- In3Ag5O4 (Pm, No. 6): SevenNet-0 (machine-learned potential) volume of the unit cell (Z = 1) 216.0 Å³